Task: estimate the r²SCAN result for CaCuGa (space group Imm2).
Answer: Cu 3d PDOS per atom integrated over occupied states 9.8, copper 3d band centre (filled states only, Fermi level at zero) -3.05 eV, Ga 4s PDOS per atom integrated over occupied states 1.5, gallium 4s band centre (filled states only, Fermi level at zero) -6.16 eV, Ga 4p PDOS per atom integrated over occupied states 3.0 and gallium 4p band centre (filled states only, Fermi level at zero) -2.03 eV

Task: estimate the PBEsol result for PbTi$_{5}$ (space group P2/m) (remark: doubtful: it relaxed to a cell whose proportions differ from the given one's by over 8%).
Answer: DOS near E$_{F}$ (about ±0.4 eV) 1.265 states/eV per atom and frequency of the highest optical mode at Γ in the computed cell 275.5 cm⁻¹